MgRuO$_4$ in P2$_1$/c by r2SCAN → mass per unit volume 4.90 g/cm^3, energy above the lowest-energy combination of other phases 67 meV atom⁻¹, atomization energy per atom 4.81 eV per atom, DOS(E$_F$) 0.12 per eV per atom
Hf$_2$PdCu in P4/mmm by r2SCAN → atomic volume 17.4 Å³/atom
ZrSnSe$_4$ in Pmn2$_1$ by r²SCAN+rVV10 → electronic DOS at the Fermi energy 0.16 per eV per atom
Ba$_2$RhNi$_2$ in R$\bar{3}$m, (11$\bar{2}$0) facet, 4.2 Å thick film by PBEsol → calculated band gap 0.00 eV
Cr$_3$CAs in Cmcm by r2SCAN → K$_0$ 111 GPa
K$_2$ScCrS$_4$ in P2/m by r²SCAN shifted to the HSE06 gap → refractive index at 589 nm normal to the ab plane 2.38, refractive index n along [100] at λ = 589 nm 2.67, n$_b$(589 nm) 2.69
SrP in P$\bar{6}$2m by r²SCAN+rVV10 → frequency-pressure slope of the highest phonon mode 9.7 cm-1/GPa, Grüneisen parameter of the highest-frequency mode 1.12, minimum phonon Gruneisen parameter with a low-frequency cutoff of 50 cm-1 0.8, bulk modulus B 50 GPa
GdRh4B4 in P42/nmc by r2SCAN → K$_0$ 241 GPa
V3SiC in Cmcm, dilute W solute by r2SCAN → solution energy of W 0.52 eV, dissolution energy of tungsten at saturation 0.52 eV, lattice volume change per dissolved tungsten atom 2.7 Å3
NaLiCu$_2$S$_2$ in Imm2 by HSE06 → enthalpy of formation -0.80 eV per atom
LaPtZn3 in Cmcm, (110) surface, ending in Zn over La by r2SCAN → surface energy 1.03 J m-2
Ru$_2$ZrAl in P4/mmm by r2SCAN → resistivity–mean free path product along the worst axis 12.7 ×10⁻¹⁶ Ω m²